First-principles data

K2NiF4-type calcium orthogermanate, positive charge carriers (holes) by HSE06 + spin-orbit coupling → thermoelectric power (TEP) at 600 K with doping of 1e+18 per cubic centimetre 715 uV/K, thermoelectric power (TEP) at 600 K with doping of 1e+19 per cubic centimetre 517 uV/K, thermoelectric power (TEP) at 600 K with doping of 1e+20 per cubic centimetre 321 uV/K, thermoelectric power (TEP) at 600 K with doping of 1e+21 per cubic centimetre 142 uV/K
P4/nmm AgLaOS(001) on I4mm Pb2ZrTiO6(110) [perovskite (100)] by r2SCAN+rVV10 → ideal work of separation 1.27 J/m^2, smallest cross-interface atomic separation 2.40 angstrom
orthorhombic Cu₂MnS₃ (space group Fdd2) by r2SCAN → relative change in magnetic moment per unit volumetric strain, (dM/M)/(dV/V) 0.98, K 77.1 GPa
orthorhombic barium orthosilicate by HSE06 → calculated largest E_g near the Fermi energy 6.419 eV, calculated gap between the highest occupied and lowest unoccupied levels 6.419 eV
hexagonal PtAg (space group P6̄m2) by LDA → average volume per atom 15.3 Å³/atom
orthorhombic Sr₂LaTaN₄ (space group Pmn2₁), temperature: 600 K by r2SCAN → median free path ℓ of the phonons that carry heat 21 nm, v_median of heat-carrying phonons 2.4 km/s, median relaxation time of heat-carrying phonons 8.1 ps
rhombohedral KNa₂LaI₆ (space group R3) by PET-MAD-S 1.6 (machine-learned potential) → bulk elastic modulus 13 GPa
rhombohedral Mo₂AlC (space group R3m) by r2SCAN → bulk elastic modulus 205 GPa
UOICl (space group R3m) by r2SCAN+rVV10 → calculated band gap in the presence of spin-orbit coupling 0.22 eV
trigonal LiBaHgF₆ (space group P312) by r2SCAN → average volume per atom 16.4 Å³/atom
Sr3Ni2Sb4 (space group C2/m) by r2SCAN+rVV10 → total DOS at the Fermi energy calculated with SOC 0.27 per eV per atom
monoclinic RbNpGeO₅ (space group C2/c) by r2SCAN → energy above hull (E_hull) 65 meV per atom, cohesive energy 5.41 eV/atom, ρ 6.05 g/cc, ΔH_f (incl. SOC) -2.532 eV/atom